When the (100) surface of Tm3Rh2Ge2 in Pbcm, orthorhombic is calculated with RPBE, the E_ads(C) from RPBE is 1.46 eV.